Computed values

We ran HSE06 with spin–orbit coupling on the junction between Ge1−xSnx (x = 0.0625) and AlxGa1−xAs (x = 0.4375) on GaAs(110) and found that its ΔE_v (Ge0.9375Sn0.0625 relative to Al0.4375Ga0.5625As) is 1.02 eV, its calculated energy gap of Ge0.9375Sn0.0625 is 0.483 eV and its calculated energy gap of Al0.4375Ga0.5625As is 1.92 eV.
When the junction between PbZrO3 and LaxBi1−xInO3 (x = 0.5) on BaHf0.5Sn0.5O3(001) is calculated with a dielectric-dependent hybrid with spin–orbit coupling, the ΔE_v (PbZrO3 relative to La0.5Bi0.5InO3) is 0.152 eV, the calculated energy gap of PbZrO3 is 3.345 eV and the calculated energy gap of La0.5Bi0.5InO3 is 3.961 eV.
As measured, the interface of GaAs with In0.5Al0.5P has a valence band offset of 0.62 eV (GaAs's edge is the higher). We ran HSE06 with spin–orbit coupling on the junction between InxAl1−xP (x = 0.5) and GaAs on AlP0.625Sb0.375(001) and found that its ΔE_v (In0.5Al0.5P relative to GaAs) is -0.771 eV, its calculated energy gap of In0.5Al0.5P is 2.098 eV and its calculated energy gap of GaAs is 1.117 eV.
We ran a dielectric-dependent hybrid with spin–orbit coupling on the junction between BaTiO3 and SrZrxSn1−xO3 (x = 0.25) on BaTiO3(001) and found that its ΔE_v (BaTiO3 relative to SrZr0.25Sn0.75O3) is 0.991 eV, its calculated energy gap of BaTiO3 is 3.187 eV and its calculated energy gap of SrZr0.25Sn0.75O3 is 5.575 eV.
We ran HSE06 with spin–orbit coupling on the junction between InxGa1−xP (x = 0.375) and Ge on Ge(110) and found that its ΔE_v (In0.375Ga0.625P relative to Ge) is -0.976 eV, its calculated energy gap of In0.375Ga0.625P is 1.941 eV and its calculated energy gap of Ge is 0.716 eV.
We ran HSE06 with spin–orbit coupling on the junction between In0.4375Al0.3125Ga0.25P and Ge on Ge(110) and found that its ΔE_v (In0.4375Al0.3125Ga0.25P relative to Ge) is -1.19 eV, its calculated energy gap of In0.4375Al0.3125Ga0.25P is 2.18 eV and its calculated energy gap of Ge is 0.716 eV.
When the junction between β-(AlxGa1−x)2O3 (x = 0.125) and β-Al0.75In0.5Ga0.75O3 on β-Al0.75In0.5Ga0.75O3(010) is calculated with a dielectric-dependent hybrid with spin–orbit coupling (remark: this method failed a lab check: barrier for holes), the ΔE_v (β-Al0.25Ga1.75O3 relative to β-Al0.75In0.5Ga0.75O3) is 0.054 eV.
When the junction between β-Al0.5In0.25Ga1.25O3 and β-AlxIn1−xGaO3 (x = 0.75) on β-Ga2O3(−201) is calculated with a dielectric-dependent hybrid with spin–orbit coupling (remark: this method failed a lab check: barrier for holes), the ΔE_v (β-Al0.5In0.25Ga1.25O3 relative to β-Al0.75In0.25GaO3) is 0.103 eV.
We ran HSE06 with spin–orbit coupling on Al0.3125Ga0.6875N/In0.0625Al0.4375Ga0.5N on GaN(10−10) (remark: this method failed a lab check: barrier for holes) and found that its ΔE_v (Al0.3125Ga0.6875N relative to In0.0625Al0.4375Ga0.5N) is 0.065 eV.
We ran HSE06 with spin–orbit coupling on the junction between MgSe and In0.4375Al0.0625Ga0.5As on GaAs0.4375Sb0.5625(110) and found that its ΔE_v (MgSe relative to In0.4375Al0.0625Ga0.5As) is -1.896 eV, its calculated energy gap of MgSe is 3.538 eV and its calculated energy gap of In0.4375Al0.0625Ga0.5As is 0.662 eV.
When the junction between AlN and AlxGa1−xN (x = 0.25) on GaN(0001) is calculated with HSE06 with spin–orbit coupling (remark: this method failed a lab check: barrier for holes), the ΔE_v (AlN relative to Al0.25Ga0.75N) is -0.305 eV.
When the junction between GaSb and Zn0.625Mg0.375Se0.1875Te0.8125 on GaSb(110) is calculated with HSE06 with spin–orbit coupling, the ΔE_v (GaSb relative to Zn0.625Mg0.375Se0.1875Te0.8125) is 1.153 eV, the calculated energy gap of GaSb is 0.593 eV and the calculated energy gap of Zn0.625Mg0.375Se0.1875Te0.8125 is 2.147 eV.
When SrHf0.5Sn0.5O3/LaLuO3 on LaLuO3(001) is calculated with a dielectric-dependent hybrid with spin–orbit coupling, the ΔE_v (SrHf0.5Sn0.5O3 relative to LaLuO3) is -0.833 eV, the calculated energy gap of SrHf0.5Sn0.5O3 is 6.242 eV and the calculated energy gap of LaLuO3 is 6.562 eV.
When the junction between In0.0625Ga0.9375P0.3125Sb0.6875 and Hg0.1875Zn0.8125Se0.625Te0.375 on InP(110) is calculated with HSE06 with spin–orbit coupling, the ΔE_v (In0.0625Ga0.9375P0.3125Sb0.6875 relative to Hg0.1875Zn0.8125Se0.625Te0.375) is 0.835 eV and the calculated energy gap of Hg0.1875Zn0.8125Se0.625Te0.375 is 1.373 eV.
We ran a dielectric-dependent hybrid with spin–orbit coupling on the junction between β-(AlxGa1−x)2O3 (x = 0.75) and β-Ga2O3 on β-Al0.75Ga1.25O3(−201) (remark: this method failed a lab check: barrier for holes) and found that its ΔE_v (β-Al1.5Ga0.5O3 relative to β-Ga2O3) is -0.398 eV.
In the lab, the interface of Ge with AlAs shows a valence band offset of 0.93 eV (Ge's edge is the higher, 300 K). When the junction between Ge and AlAs on GaAs(110) is calculated with HSE06 with spin–orbit coupling, the ΔE_v (Ge relative to AlAs) is 1.259 eV, the calculated energy gap of Ge is 0.711 eV and the calculated energy gap of AlAs is 1.969 eV.
We ran a dielectric-dependent hybrid with spin–orbit coupling on KNbO3/CaZrO3 on CaZrO3(001) and found that its ΔE_v (KNbO3 relative to CaZrO3) is 0.548 eV, its calculated energy gap of KNbO3 is 2.868 eV and its calculated energy gap of CaZrO3 is 6.155 eV.
When the junction between Ca0.5Pb0.5Sn0.75Ti0.25O3 and KTaxNb1−xO3 (x = 0.75) on KTa0.75Nb0.25O3(001) is calculated with a dielectric-dependent hybrid with spin–orbit coupling, the ΔE_v (Ca0.5Pb0.5Sn0.75Ti0.25O3 relative to KTa0.75Nb0.25O3) is 0.829 eV, the calculated energy gap of Ca0.5Pb0.5Sn0.75Ti0.25O3 is 3.773 eV and the calculated energy gap of KTa0.75Nb0.25O3 is 3.450 eV.
When LaScO3/PbZr0.75Hf0.25O3 on PrScO3(001) is calculated with a dielectric-dependent hybrid with spin–orbit coupling, the ΔE_v (LaScO3 relative to PbZr0.75Hf0.25O3) is -0.669 eV, the calculated energy gap of LaScO3 is 6.182 eV and the calculated energy gap of PbZr0.75Hf0.25O3 is 2.901 eV.
When the junction between In0.3125Al0.6875As0.5P0.5 and ZnS1−xTex (x = 0.4375) on Ge(110) is calculated with HSE06 with spin–orbit coupling, the ΔE_v (In0.3125Al0.6875As0.5P0.5 relative to ZnS0.5625Te0.4375) is 0.0688 eV, the calculated energy gap of In0.3125Al0.6875As0.5P0.5 is 1.91 eV and the calculated energy gap of ZnS0.5625Te0.4375 is 2.20 eV.
When the junction between CdxZn1−xO (x = 0.25) and ZnO on ZnO(0001) is calculated with HSE06 with spin–orbit coupling (remark: this method failed a lab check: barrier for holes), the ΔE_v (Cd0.25Zn0.75O relative to ZnO) is 0.061 eV.
We ran a dielectric-dependent hybrid with spin–orbit coupling on K0.5Na0.5Ta0.5Nb0.5O3/K0.5Ag0.5TaO3 on SrTiO3(001) and found that its ΔE_v (K0.5Na0.5Ta0.5Nb0.5O3 relative to K0.5Ag0.5TaO3) is -0.339 eV, its calculated energy gap of K0.5Na0.5Ta0.5Nb0.5O3 is 3.525 eV and its calculated energy gap of K0.5Ag0.5TaO3 is 3.496 eV.
We ran a dielectric-dependent hybrid with spin–orbit coupling on the junction between Sr0.5Pb0.5Hf0.75Sn0.25O3 and BaxPb1−xZrO3 (x = 0.5) on Sr0.5Pb0.5Hf0.75Sn0.25O3(001) and found that its ΔE_v (Sr0.5Pb0.5Hf0.75Sn0.25O3 relative to Ba0.5Pb0.5ZrO3) is 0.068 eV, its calculated energy gap of Sr0.5Pb0.5Hf0.75Sn0.25O3 is 4.365 eV and its calculated energy gap of Ba0.5Pb0.5ZrO3 is 4.189 eV.
When the junction between β-(AlxGa1−x)2O3 (x = 0.375) and β-AlGaO3 on β-AlGaO3(010) is calculated with a dielectric-dependent hybrid with spin–orbit coupling (remark: this method failed a lab check: barrier for holes), the ΔE_v (β-Al0.75Ga1.25O3 relative to β-AlGaO3) is 0.022 eV.
When In0.4375Ga0.5625P0.3125Sb0.6875/GaSb on GaSb(001) is calculated with HSE06 with spin–orbit coupling, the ΔE_v (In0.4375Ga0.5625P0.3125Sb0.6875 relative to GaSb) is -0.114 eV and the calculated energy gap of GaSb is 0.589 eV.
When InAs0.0625P0.9375/MgSe on InP(110) is calculated with HSE06 with spin–orbit coupling, the ΔE_v (InAs0.0625P0.9375 relative to MgSe) is 1.435 eV, the calculated energy gap of InAs0.0625P0.9375 is 1.313 eV and the calculated energy gap of MgSe is 3.533 eV.
When the junction between β-(AlxGa1−x)2O3 (x = 0.125) and β-(AlxGa1−x)2O3 (x = 0.375) on β-Al0.75Ga1.25O3(001) is calculated with a dielectric-dependent hybrid with spin–orbit coupling (remark: this method failed a lab check: barrier for holes), the ΔE_v (β-Al0.25Ga1.75O3 relative to β-Al0.75Ga1.25O3) is 0.058 eV.
When the junction between In0.4375Al0.5625As0.5P0.5 and InP on In0.375Ga0.625As(001) is calculated with HSE06 with spin–orbit coupling, the ΔE_v (In0.4375Al0.5625As0.5P0.5 relative to InP) is -0.053 eV, the calculated energy gap of In0.4375Al0.5625As0.5P0.5 is 1.868 eV and the calculated energy gap of InP is 1.403 eV.
When LaGaO3/SrHf0.5Ti0.5O3 on LaGaO3(001) is calculated with a dielectric-dependent hybrid with spin–orbit coupling, the ΔE_v (LaGaO3 relative to SrHf0.5Ti0.5O3) is 0.116 eV, the calculated energy gap of LaGaO3 is 5.822 eV and the calculated energy gap of SrHf0.5Ti0.5O3 is 4.817 eV.
We ran a dielectric-dependent hybrid with spin–orbit coupling on the junction between CaHfO3 and Ba0.5Ca0.5Sn0.75Ti0.25O3 on SrTiO3(001) and found that its ΔE_v (CaHfO3 relative to Ba0.5Ca0.5Sn0.75Ti0.25O3) is 0.216 eV, its calculated energy gap of CaHfO3 is 6.71 eV and its calculated energy gap of Ba0.5Ca0.5Sn0.75Ti0.25O3 is 5.26 eV.
We ran HSE06 with spin–orbit coupling on Al0.125Ga0.875N/GaN on GaN(10−10) (remark: this method failed a lab check: barrier for holes) and found that its ΔE_v (Al0.125Ga0.875N relative to GaN) is -0.072 eV.
We ran HSE06 with spin–orbit coupling on the junction between GaSb and AlAs1−xSbx (x = 0.75) on GaSb(001) and found that its ΔE_v (GaSb relative to AlAs0.25Sb0.75) is 0.542 eV, its calculated energy gap of GaSb is 0.589 eV and its calculated energy gap of AlAs0.25Sb0.75 is 1.38 eV.